Computed values

According to r2SCAN, B2 PdIn has an average volume per atom of 17.5 Å³/atom. At the r2SCAN+rVV10 level, NiSe (nickel(II) selenide) in P-3m1 shows a magnetic moment per atom of 0.00 μB/atom. At the r2SCAN level, SrPdZn2Ge in Imm2 shows a R at λ = 450 nm of 57 %, a R at λ = 550 nm of 58 %, a R at λ = 633 nm of 56 % and a R at λ = 650 nm of 56 %. According to r2SCAN, Mg2Ni9P3 in C2/c has an electric field gradient Vzz at Mg of -0.52 ×10²¹ V/m², an EFG asymmetry parameter η at the Mg site of 0.91, a Mg NQCC (absolute value) of 2.51 MHz and a highest ν_NQR(Mg) of 0.673 MHz. According to LDA, GeBr4 in I-42m (at 4.5 GPa) (remark: doubtful) has a directional harmonic mean hole mass ⟨1/mh*⟩⁻¹ of 0.685 m₀. At the r2SCAN+rVV10 with HSE06 band edges level, Li_{Mg} in MgZnSe2 in R3m (remark: further charges may be stable) shows an unpaired electron count at charge 0 of 1 and an unpaired electron count at charge -1 of 0.00. According to r2SCAN with spin–orbit coupling, La3N2Cl3 in Cmcm has a spin-orbit-induced spin splitting in the valence band of 0.00 meV, a k-linear spin-splitting coefficient of the valence band of 0.00 eV Å, a spin-orbit-induced spin splitting in the conduction band of 0.00 meV and a spin-splitting strength α in the conduction band of 0.00 eV Å. At the HSE06 level, PbSn3Te4 in Cmmm shows a theoretical maximum gap around the Fermi energy of 0.306 eV and a theoretical energy gap between occupied and unoccupied states of 0.306 eV.